- RhTlCs2Br6 (Fm-3m): r2SCAN+rVV10 calculated SOC-corrected minimum direct gap 1.42 eV
- C8H6N2O2 (P-1): r2SCAN+rVV10 CBM effective mass 4.40 m_e
- MgO2 (Pa-3), holes: HSE06 + SOC Seebeck coefficient α for a doping density of 1e+18/cm³ at 300 K 764 μV/K, Seebeck coefficient α for a doping density of 1e+19/cm³ at 300 K 566 μV/K, Seebeck coefficient α for a doping density of 1e+20/cm³ at 300 K 368 μV/K, Seebeck coefficient α for a doping density of 1e+21/cm³ at 300 K 178 μV/K
- NiCo3 (P21/m): r2SCAN meta-GGA stiffness matrix element C44 102 GPa, stiffness matrix element C55 96.1 GPa, stiffness matrix element C66 94.0 GPa, stiffness matrix element C15 -0.1 GPa, stiffness matrix element C25 4.1 GPa, stiffness matrix element C35 2.2 GPa
- C6H12N6O10Zn (P-1): r2SCAN+rVV10 principal EFG component V_zz at the Zn site -6.13 ×10²¹ V/m², Zn quadrupolar asymmetry parameter η_Q 0.02, modulus of the zinc nuclear quadrupole coupling e²Qq/h 18.1 MHz, highest-frequency Zn NQR line 5.42 MHz
- Sn3SeS3 (P21/m): HSE06 + SOC intrinsic electrical conductivity in the most conductive direction divided by the relaxation time at 300 K 0.067 ×10¹⁸ per Ω m s, intrinsic electrical conductivity in the most conductive direction divided by the relaxation time at 600 K 0.86 ×10¹⁸ per Ω m s, intrinsic electrical conductivity in the most conductive direction divided by the relaxation time at 900 K 2.6 ×10¹⁸ per Ω m s, undoped conductivity-to-relaxation-time ratio in the second most conductive principal direction at 300 K 0.037 ×10¹⁸ per Ω m s, undoped conductivity-to-relaxation-time ratio in the second most conductive principal direction at 600 K 0.66 ×10¹⁸ per Ω m s, undoped conductivity-to-relaxation-time ratio in the second most conductive principal direction at 900 K 2.4 ×10¹⁸ per Ω m s
- Ni4Zr3Ge4 (Immm): HSE06 + SOC thermopower S (undoped, c direction, 300 K) -66 μV/K, thermopower S (undoped, c direction, 600 K) -76 μV/K, thermopower S (undoped, c direction, 900 K) -69 μV/K
- MnGa2O4 (manganese gallium oxide) (Imma): r2SCAN+U mean atomic volume 10.7 Å³/atom
- Au5CuY6 (Cmmm): r2SCAN meta-GGA density of states at the Fermi energy including spin-orbit interaction 0.54 per eV per atom
- Ba7Ca2Mn3V2O20 (R-3m): r2SCAN+U mean atomic volume 14.9 Å³/atom
- bcc SF6 (Im-3m): QSGW calculated direct band gap 14.36 eV
- Al2Ga2AsSb3 (Fmm2), ordered, space group Amm2: rSCAN (remark: doubtful: it includes the strain energy of another functional's geometry) E_form -0.31 eV/atom
- Rh6SrSiSb3 (P-6m2): r2SCAN meta-GGA imaginary dielectric function ε_2 (interband only) at 3 eV 14, imaginary dielectric function ε_2 (interband only) at 5 eV 6.9
- CoIrMnGe (F-43m), pressurized to 6 GPa: HSE06 hybrid DFT wavenumber of the lowest-lying optical phonon at the Brillouin zone centre (negative if imaginary) 185.8 cm^-1
- CsNaPH (P3m1): r2SCAN+rVV10 shifted to the HSE06 gap calculated absorption edge offset above E_g 0.17 eV, direct-transition absorption onset at α = 10 × 10⁴ cm⁻¹ 2.98 eV, absorption coefficient at 589 nm from direct transitions 0.00 per μm, limiting efficiency of a 0.5-micrometre-thick solar cell based on the direct absorption spectrum 17.2 %
- SnGe2SeTeS (Cm): DFT (PBEsol) (remark: doubtful: the cell and its end members may not have kept one structure) energy relative to the composition-weighted average of SnGe2SeTe2 and SnGe2SeS2 in their P3m1 forms 25.01 meV atom⁻¹